{"compound": "Hf2Zn", "space_group": "I4/mmm", "method": "PET-OMat-S (machine-learned potential)", "cell volume (Z = 2) [Å³]": 118.5}
{"compound": "cubic NbC", "method": "GGA-PBE", "cell volume [Å³]": 90.06, "number of atoms in the cell": 8}